Calculated properties

HSE06+D3(BJ) run on AuNO2F6 (space group P2/m, No. 10) (remark: without LO-TO splitting) finished: highest Γ-point phonon frequency = 2516 1/cm
BEEF-vdW run on CaPd2AsP3 (space group Imm2, No. 44), (001) plane strained biaxially by -1.2% (remark: without LO-TO splitting) finished: highest Γ-point phonon frequency = 492 1/cm
PET-MAD-S 1.6 (machine-learned potential) run on Ca2RuIrGaSi (space group Pmm2, No. 25), +2.25% [010]/[100] shear strain (remark: without LO-TO splitting) finished: highest Γ-point phonon frequency = 364 1/cm
PET-MAD-S 1.6+D3(BJ) (machine-learned potential) run on InSiS3 (space group P-31m, No. 162), (0001) plane strained biaxially by -1% (remark: without LO-TO splitting) finished: highest Γ-point phonon frequency = 608 1/cm
DFT-PBEsol run on SnFe3Ge2 (space group P6/mmm, No. 191), -0.5% axial strain in the [11-20] direction (remark: without LO-TO splitting) finished: highest Γ-point phonon frequency = 314 1/cm
DFT (r2SCAN) run on Sn5GeSi3C (space group Cm, No. 8), (001) plane strained biaxially by -3% (remark: without LO-TO splitting) finished: highest Γ-point phonon frequency = 562 1/cm
DFT (r2SCAN) run on Co4Ti3Fe (space group Im-3m, No. 229) (remark: without LO-TO splitting) finished: highest Γ-point phonon frequency = 315 1/cm
rVV10 run on Zr2SnS5Se (space group P3m1), at 2 GPa (remark: without LO-TO splitting) finished: highest Γ-point phonon frequency = 339 1/cm
MACE-MPA-0 (machine-learned potential) run on GeSi10C (space group P3m1, No. 156) (remark: without LO-TO splitting) finished: highest Γ-point phonon frequency = 637 1/cm
EAM (force field) run on MgPd2Ag (space group Fm-3m, No. 225) (remark: without LO-TO splitting) finished: highest Γ-point phonon frequency = 312 1/cm
r2SCAN+U run on orthorhombic lanthanum chromite (remark: without LO-TO splitting) finished: highest Γ-point phonon frequency = 732 1/cm
DFT (LDA) run on SnZrCl6 (space group R-3, No. 148), +0.8% axial strain in the [0001] direction (remark: without LO-TO splitting) finished: highest Γ-point phonon frequency = 331 1/cm
HISS run on La2InTe (space group P4/mmm) (remark: without LO-TO splitting) finished: highest Γ-point phonon frequency = 139 1/cm
DFT (r2SCAN) run on Sr2Sn(OH)8 (space group P21/c, No. 14) (remark: without LO-TO splitting) finished: highest Γ-point phonon frequency = 3768 1/cm
MACE-MPA-0 (machine-learned potential) run on Ba2ZrTiSe6 (space group Fm-3m, No. 225) (remark: without LO-TO splitting) finished: highest Γ-point phonon frequency = 246 1/cm
DFT (r2SCAN) run on MgY2Co2 (space group Immm), at 1.5 GPa (remark: without LO-TO splitting) finished: highest Γ-point phonon frequency = 275 1/cm
DFT (r2SCAN) run on Pb2HfTiO6 (space group Imm2, No. 44), under 4 GPa pressure (remark: without LO-TO splitting) finished: highest Γ-point phonon frequency = 826 1/cm
r2SCAN+rVV10 run on Ba2AlZrS5 (space group Cmc21, No. 36) (remark: has imaginary modes; without LO-TO splitting) finished: highest Γ-point phonon frequency = 504 1/cm
DFT (r2SCAN) run on Ba2ScO3 (space group Immm, No. 71) (remark: without LO-TO splitting) finished: highest Γ-point phonon frequency = 456 1/cm
MACE-MPA-0 (machine-learned potential) run on Nb2WTa5 (space group Imm2, No. 44) (remark: without LO-TO splitting) finished: highest Γ-point phonon frequency = 202 1/cm
HSE12s run on rhombohedral Bi (space group R-3m), +3% uniaxial strain along [1-100], other dimensions held (remark: without LO-TO splitting) finished: highest Γ-point phonon frequency = 114 1/cm [experiment: unstrained Bi (rhombohedral, R-3m): highest zone-centre phonon 90 cm⁻¹ (single crystal, 300 K, Raman scattering)]
DFT (r2SCAN) run on Ti8PbGe3 (space group Imm2, No. 44), under 2.5 GPa pressure (remark: without LO-TO splitting) finished: highest Γ-point phonon frequency = 319 1/cm
hybrid DFT (HSE06) run on SrPbCu2P2 (space group P-3m1, No. 164) (remark: without LO-TO splitting) finished: highest Γ-point phonon frequency = 265 1/cm
DFT (r2SCAN) run on Ca3Sc2O7 (space group I4/mmm) (remark: without LO-TO splitting) finished: highest Γ-point phonon frequency = 631 1/cm
DFT-PBEsol run on lithium tetraselenophosphate (Li3PSe4) (space group Pmn21, No. 31), under 6 GPa pressure (remark: without LO-TO splitting) finished: highest Γ-point phonon frequency = 498 1/cm
PET-OMat-S (machine-learned potential) run on Ta2NbN3 (space group P-62c) (remark: without LO-TO splitting) finished: highest Γ-point phonon frequency = 664 1/cm
DFT (r2SCAN) run on RbBa2TiO4F (space group I4/mcm, No. 140) (remark: without LO-TO splitting) finished: highest Γ-point phonon frequency = 751 1/cm
DFT-PBEsol run on PdNiP (space group P4/nmm, No. 129) (remark: without LO-TO splitting) finished: highest Γ-point phonon frequency = 414 1/cm
DFT-PBEsol run on CrMnIrNi (space group Pmmm) (remark: not the ground state; doubtful; without LO-TO splitting) finished: highest Γ-point phonon frequency = 263 1/cm
DFT-PBEsol run on C16 Zr2Ni (remark: without LO-TO splitting) finished: highest Γ-point phonon frequency = 226 1/cm
hybrid DFT (HSE06) run on Ga2AlInP4 (space group Amm2) (remark: without LO-TO splitting) finished: highest Γ-point phonon frequency = 419 1/cm
PET-OMat-S (machine-learned potential) run on Ru6In5Sn (space group Cmmm, No. 65) (remark: without LO-TO splitting) finished: highest Γ-point phonon frequency = 205 1/cm